First-principles data

[r2SCAN+rVV10] RbBe2InCl6 [C2/c, monoclinic]: magnitude of the Be quadrupole coupling constant = 1.24 MHz, maximum beryllium nuclear quadrupole resonance (NQR) frequency = 0.621 MHz, principal component of the electric field gradient at the indium site = 4.77 ×10²¹ V/m², asymmetry parameter of the electric field gradient at In = 0.52, magnitude of the In quadrupole coupling constant = 89.0 MHz, maximum indium nuclear quadrupole resonance (NQR) frequency = 14.5 MHz
[r2SCAN+rVV10] C12H26Cl2N2O4Pd [P-1]: magnitude of the Cl quadrupole coupling constant = 32.1 MHz, maximum chlorine nuclear quadrupole resonance (NQR) frequency = 16.1 MHz
[r2SCAN+rVV10] C7H7BrO [P21, monoclinic]: magnitude of the Br quadrupole coupling constant = 542 MHz, maximum bromine nuclear quadrupole resonance (NQR) frequency = 272 MHz
[DFT-r2SCAN] LaCu3Ga2 [Cmmm, orthorhombic]: magnitude of the Ga quadrupole coupling constant = 15.2 MHz, maximum gallium nuclear quadrupole resonance (NQR) frequency = 7.64 MHz
[DFT-r2SCAN] HfGeAs [P4/nmm]: magnitude of the Ge quadrupole coupling constant = 71.6 MHz, maximum germanium nuclear quadrupole resonance (NQR) frequency = 11.9 MHz, principal component of the electric field gradient at the arsenic site = 5.24 ×10²¹ V/m², asymmetry parameter of the electric field gradient at As = 0.00, magnitude of the As quadrupole coupling constant = 39.4 MHz, maximum arsenic nuclear quadrupole resonance (NQR) frequency = 19.7 MHz
[DFT-r2SCAN] ScNi4Ga8 [I4/mmm, tetragonal]: magnitude of the Ni quadrupole coupling constant = 10.7 MHz, maximum nickel nuclear quadrupole resonance (NQR) frequency = 5.38 MHz
[r2SCAN+rVV10] CsCrP2Se5S2 [C2, monoclinic]: magnitude of the Cr quadrupole coupling constant = 0.664 MHz, maximum chromium nuclear quadrupole resonance (NQR) frequency = 0.333 MHz, principal component of the electric field gradient at the phosphorus site = 2.36 ×10²¹ V/m², asymmetry parameter of the electric field gradient at P = 0.30, principal component of the electric field gradient at the sulfur site = 18.2 ×10²¹ V/m², asymmetry parameter of the electric field gradient at S = 0.39
[DFT-r2SCAN] BaNi6Al12 [R-3m, rhombohedral]: magnitude of the Ni quadrupole coupling constant = 3.12 MHz, maximum nickel nuclear quadrupole resonance (NQR) frequency = 1.66 MHz
[DFT-r2SCAN] ZrCu2 [Cmcm, orthorhombic]: magnitude of the Cu quadrupole coupling constant = 19.8 MHz, maximum copper nuclear quadrupole resonance (NQR) frequency = 9.91 MHz
[r2SCAN+U] Rb2CuCo3F12 [P-1, triclinic]: magnitude of the Cu quadrupole coupling constant = 98.2 MHz, maximum copper nuclear quadrupole resonance (NQR) frequency = 50.2 MHz
[DFT-r2SCAN] Ba5IrIn [C2/c, monoclinic]: magnitude of the In quadrupole coupling constant = 66.1 MHz, maximum indium nuclear quadrupole resonance (NQR) frequency = 11.0 MHz
[DFT-r2SCAN] Ag4SeS [P4mm]: magnitude of the S quadrupole coupling constant = 1.42 MHz, maximum sulfur nuclear quadrupole resonance (NQR) frequency = 0.710 MHz
[DFT-r2SCAN] NbNiAuAl [P4mm, tetragonal]: magnitude of the Ni quadrupole coupling constant = 3.07 MHz, maximum nickel nuclear quadrupole resonance (NQR) frequency = 1.54 MHz, principal component of the electric field gradient at the aluminum site = 0.33 ×10²¹ V/m², asymmetry parameter of the electric field gradient at Al = 0.00, magnitude of the Al quadrupole coupling constant = 1.18 MHz, maximum aluminum nuclear quadrupole resonance (NQR) frequency = 0.355 MHz
[r2SCAN+rVV10] GeS [P3m1, trigonal]: magnitude of the S quadrupole coupling constant = 6.07 MHz, maximum sulfur nuclear quadrupole resonance (NQR) frequency = 3.04 MHz
[DFT-r2SCAN] La2Pt4Ga3Ge [P-4m2, tetragonal]: magnitude of the Ge quadrupole coupling constant = 23.5 MHz, maximum germanium nuclear quadrupole resonance (NQR) frequency = 3.92 MHz
[DFT-r2SCAN] SrCaLaBiO6 [P-4n2, tetragonal]: magnitude of the Ca quadrupole coupling constant = 1.07 MHz, maximum calcium nuclear quadrupole resonance (NQR) frequency = 0.230 MHz, principal component of the electric field gradient at the lanthanum site = 31.9 ×10²¹ V/m², asymmetry parameter of the electric field gradient at La = 0.65, magnitude of the La quadrupole coupling constant = 159 MHz, maximum lanthanum nuclear quadrupole resonance (NQR) frequency = 32.5 MHz
[r2SCAN+rVV10] CaLa2MgN [P4/mmm, tetragonal]: magnitude of the La quadrupole coupling constant = 149 MHz, maximum lanthanum nuclear quadrupole resonance (NQR) frequency = 31.6 MHz, principal component of the electric field gradient at the magnesium site = 0.37 ×10²¹ V/m², asymmetry parameter of the electric field gradient at Mg = 0.00, magnitude of the Mg quadrupole coupling constant = 1.80 MHz, maximum magnesium nuclear quadrupole resonance (NQR) frequency = 0.539 MHz
[DFT-r2SCAN] Cs3NaZn2H8 [P-3m1, trigonal]: magnitude of the Zn quadrupole coupling constant = 8.42 MHz, maximum zinc nuclear quadrupole resonance (NQR) frequency = 2.53 MHz
[DFT-r2SCAN] Ho8CoGa3 [P63mc]: magnitude of the Ga quadrupole coupling constant = 14.3 MHz, maximum gallium nuclear quadrupole resonance (NQR) frequency = 7.68 MHz
[DFT-r2SCAN] Sr4Al6WO16 [I-43m, cubic]: magnitude of the Al quadrupole coupling constant = 5.07 MHz, maximum aluminum nuclear quadrupole resonance (NQR) frequency = 1.52 MHz, principal component of the electric field gradient at the tungsten site = 0.00 ×10²¹ V/m²
[r2SCAN+rVV10] C12H14I2N2O8 [P-1, triclinic]: magnitude of the I quadrupole coupling constant = 14.1 MHz, maximum iodine nuclear quadrupole resonance (NQR) frequency = 3.81 MHz
[r2SCAN+rVV10] Ba2GeTe5 [Pnma, orthorhombic]: magnitude of the Ge quadrupole coupling constant = 28.9 MHz, maximum germanium nuclear quadrupole resonance (NQR) frequency = 4.76 MHz
[DFT-r2SCAN] EuInGe2O7 [C2, monoclinic]: magnitude of the Ge quadrupole coupling constant = 30.0 MHz, maximum germanium nuclear quadrupole resonance (NQR) frequency = 4.95 MHz
[DFT-r2SCAN] Co2ZnIn5 [P42/m, tetragonal]: magnitude of the Zn quadrupole coupling constant = 31.4 MHz, maximum zinc nuclear quadrupole resonance (NQR) frequency = 9.38 MHz
[DFT-r2SCAN] SrTa2O6 [C2/m]: magnitude of the Ta quadrupole coupling constant = 1134 MHz, maximum tantalum nuclear quadrupole resonance (NQR) frequency = 239 MHz
[r2SCAN+rVV10] Y2SeBr2 [R-3m, rhombohedral]: magnitude of the Br quadrupole coupling constant = 5.40 MHz, maximum bromine nuclear quadrupole resonance (NQR) frequency = 2.70 MHz
[DFT-r2SCAN] Y2NiPd [Pmn21, orthorhombic]: magnitude of the Pd quadrupole coupling constant = 116 MHz, maximum palladium nuclear quadrupole resonance (NQR) frequency = 33.4 MHz
[r2SCAN+rVV10] Cs2LiAsS4 [Fddd]: magnitude of the Li quadrupole coupling constant = 0.014 MHz, maximum lithium nuclear quadrupole resonance (NQR) frequency = 0.008 MHz, principal component of the electric field gradient at the arsenic site = 0.037 ×10²¹ V/m², asymmetry parameter of the electric field gradient at As = 0.61, magnitude of the As quadrupole coupling constant = 0.276 MHz, maximum arsenic nuclear quadrupole resonance (NQR) frequency = 0.146 MHz
[DFT-r2SCAN] TiV6Ga [Amm2, orthorhombic]: magnitude of the Ga quadrupole coupling constant = 11.0 MHz, maximum gallium nuclear quadrupole resonance (NQR) frequency = 5.49 MHz
[DFT-r2SCAN] KNaAgPS4 [I-4, tetragonal]: magnitude of the Na quadrupole coupling constant = 3.20 MHz, maximum sodium nuclear quadrupole resonance (NQR) frequency = 1.60 MHz, principal component of the electric field gradient at the silver site = 8.83 ×10²¹ V/m², asymmetry parameter of the electric field gradient at Ag = 0.00, principal component of the electric field gradient at the phosphorus site = 0.50 ×10²¹ V/m², asymmetry parameter of the electric field gradient at P = 0.00
[DFT-r2SCAN] KCa(CO3)2 [C2/c, monoclinic]: magnitude of the Ca quadrupole coupling constant = 1.56 MHz, maximum calcium nuclear quadrupole resonance (NQR) frequency = 0.334 MHz, principal component of the electric field gradient at the carbon site = 2.98 ×10²¹ V/m², asymmetry parameter of the electric field gradient at C = 0.14
[r2SCAN+U] CuTi2O2(PO4)2 [P21/c, monoclinic]: magnitude of the Ti quadrupole coupling constant = 22.2 MHz, maximum titanium nuclear quadrupole resonance (NQR) frequency = 4.39 MHz, principal component of the electric field gradient at the phosphorus site = -0.58 ×10²¹ V/m², asymmetry parameter of the electric field gradient at P = 0.41